Calculations on AgScMo2O8 in P-3m1 with DFT (r2SCAN) yield a volume of the unit cell (12 atoms) of 187.0 Å³ and a volume per atom of 15.58 Å³.